Computed values

| compound | space group | theory | volume of the unit cell [Å³] | number of atoms in the cell |
|---|---|---|---|---|
| PbTa2O6 | P4/mmm | r2SCAN | 124.6 | 9 |